Simulation summary

| compound | space group | system | method | remark | result | measured |
|---|---|---|---|---|---|---|
| AlSiCN | P3m1 | - | r2SCAN+rVV10 | - | energy of formation -0.50 eV per atom | - |
| TiTaAl2 | P4/mmm | - | PET-MAD-S 1.6 (machine-learned potential) | - | shear modulus (Hill average) 47.87 GPa; Young's modulus (Hill average) 127.7 GPa; elastic constant C11 238.0 GPa; elastic constant C12 39.32 GPa; elastic constant C13 101.4 GPa; elastic constant C33 190.4 GPa | - |
| Mg2CaAs2 | P-3m1 | biaxially strained by +0.75% in the (0001) plane | PET-MAD-S 1.6 (machine-learned potential) | - | energy relative to the unstrained cell 1.007 meV/atom; mean in-plane stress, positive in tension 0.910 GPa | - |
| KSr2Ca2Ta3S12 | I-42d | - | r2SCAN with independent particles and HSE06's gap, where absorption reaches 1 per μm | by direct transitions alone, 0.05 eV above the indirect gap | photon energy at which absorption reaches 1 per μm 3.40 eV | - |
| Li3TlCl6 | P-31c | - | r2SCAN, of the electrons alone, at long wavelengths | - | birefringence 0.041; refractive index 1.829 | - |
| Fe2O3 | Pnma | - | r2SCAN+U | - | density 3.09 g/cm³; energy above competing phases 184 meV/atom | Fe2O3 (rhombohedral, R-3c): density = 5.2749 g/cm³ (300 K) |
| Co2MnLi | Fm-3m | - | r2SCAN meta-GGA | - | energy of formation 0.27 eV per atom | - |
| rock-salt ZrP | - | - | r2SCAN meta-GGA | - | shear modulus 84 GPa; Young's modulus 210 GPa | - |
| FeK2O3 | P21/c | - | r2SCAN meta-GGA | - | density 3.31 g/cm³; energy above competing phases 23 meV/atom; cohesive energy 4.14 eV/atom | - |
| SnIr3Sc3P2 | P-6m2 | - | r2SCAN meta-GGA | - | density 9.92 g/cm³; energy above competing phases 265 meV/atom; cohesive energy 5.73 eV/atom; states at Fermi level 0.45 per eV per atom | - |
| HfMoN | P3m1 | on the lattice of HfMoC | r2SCAN meta-GGA | - | density of states within about 0.2 eV of the Fermi level 0.346 states/eV per atom; mean Fermi velocity 5.650 10⁵ m/s; Drude plasma energy (mean over directions) 4.659 eV; Drude plasma energy (in the basal plane) 4.491 eV; Drude plasma energy (along c) 4.978 eV; resistivity times mean free path, ρλ (mean over directions) 13.84 10⁻¹⁶ Ω m² | - |
| Sr in a 400 nm thick Ga21In15N36 layer doped to 1 × 10¹⁷ cm⁻³ | - | - | VASP (PBE+U) | - | level above the valence edge 0.7318 eV; open-circuit voltage 1.37 V | - |